First-principles data

Formula	Space group	System	Functional	Remark	Result
BiAl2BO6	C2/c	-	DFT-r2SCAN	-	nearest neighbours (B–O) 1.45 Å; nearest neighbours (Al–O) 1.74 Å; nearest neighbours (Bi–O) 2.31 Å
F10OReSb	Cmmm, #65	-	r2SCAN+rVV10	-	energy above hull 0.0 meV/atom; cohesive energy 4.09 eV/atom; density 4.40 g/cm³; formation energy with spin-orbit coupling -2.349 eV/atom
C3Te2Y6	C2/m, #12	-	DFT-r2SCAN	-	elastic constant (C46) 11.2 GPa
MoReS8W2	Imm2, #44	bismuth on the tungsten site (Bi(W)), sublattice concentration 1/4	MACE-MPA-0 (machine-learned potential)	doubtful: it includes the strain energy of another functional's geometry	substitution energy 6.16 eV
CHf3N2(011) slab	Immm, #71	top layer Hf, then C	DFT-r2SCAN	-	work function 3.28 eV
perovskite barium zirconium sulfide	-	antisite barium on the zirconium sublattice (Ba(Zr))	DFT-HSE06	further charges may be stable	transition level above valence band (0/-2) 1.38 eV; transition level below conduction band (0/-2) 0.42 eV
La2Pd9Sb3	Cmcm, #63	-	DFT-r2SCAN	-	states at the Fermi level per eV per atom of its element (La 5d) 0.53; states at the Fermi level per eV per atom of its element (La 4f) 0.055; states at the Fermi level per eV per atom of its element (Pd 4d) 0.28; states at the Fermi level per eV per atom of its element (Sb 5s) 0.059; states at the Fermi level per eV per atom of its element (Sb 5p) 0.45
Be2BiP3Si2	C2, #5	-	N12	-	lowest optical phonon at the zone centre (negative if imaginary) 116.0 cm⁻¹
O12W4Zr	P21/c, #14	-	r2SCAN+rVV10	-	density 8.44 g/cm³; energy above competing phases 130 meV/atom; cohesive energy 6.75 eV/atom
GaN4ScY2	Pmmm, #47	same cell size and shape as Y2ScInN4	vdW-DF3-opt2	-	lowest optical phonon at the zone centre (negative if imaginary) -216.9 cm⁻¹
C16H10Br2O3	P-1, #2	-	DFT-HSE06	-	calculated band gap 3.40 eV
NbRh2Co	Ama2	-	DFT-PBEsol	-	density of states within about 0.2 eV of the Fermi level 0.764 states/eV per atom; shear modulus (Hill average) 137.3 GPa; Young's modulus (Hill average) 352.8 GPa; Poisson's ratio (Hill average) 0.285; longitudinal speed of sound in a polycrystal 6.426 km/s; transverse speed of sound in a polycrystal 3.523 km/s
CaMo2O4	Cmcm, #63	-	r2SCAN+U	-	bulk modulus 170 GPa
Pd2Sn2U	I4/mmm, #139	-	DFT-r2SCAN	-	formation energy -0.46 eV per atom
Ge3Si	Pmma	-	GFN1-xTB (tight binding)	-	lowest optical phonon at the zone centre (negative if imaginary) 52.82 cm⁻¹
CuNiSc2	P4/mmm, #123	-	DFT-r2SCAN	-	density 5.42 g/cm³; energy above competing phases 3 meV/atom; cohesive energy 4.52 eV/atom; states at Fermi level 0.73 per eV per atom